Simulation summary

At the r2SCAN+rVV10 and r2SCAN level, Ba₃Sb₂O (Pbam) shows a hole Frohlich coupling of 1.50, a hole polaron binding of 34 meV, a hole polaron mass of 1.0 m_e and a mean longitudinal polar phonon of 23 meV. According to r²SCAN, Ti₃PbO₇ (P2₁/m) has a hole Frohlich coupling of 3.76, a hole polaron binding of 303 meV, a hole polaron mass of 8.1 m_e and a mean longitudinal polar phonon of 77 meV. According to r²SCAN, PtCs₂H₄ (P4₂/mnm) has a hole Frohlich coupling of 18.4 and a mean longitudinal polar phonon of 16 meV.